Calculated properties

Zr2Se (zirconium selenide) (P63/mmc), +1.5% equibiaxial strain in (11-20); LDA; minimum optical phonon frequency ω_min at the Γ point (imaginary modes negative) 78.26 cm^-1